Computed values

Calculations on YGaSi2 [P4/mmm, No. 123] with r2SCAN meta-GGA yield a unit-cell volume (Z = 1) of 73.26 Å³.